formula & symmetry & method & remark & mean altermagnetic splitting in HSE06 [eV] \\
\hline
Y₂Cu₂O₅ & Pna2₁, orthorhombic & a study of an altermagnet's splitting in HSE06 (with r2SCAN+U's k-mesh correction) & from a coarse k-mesh & 0.005 \\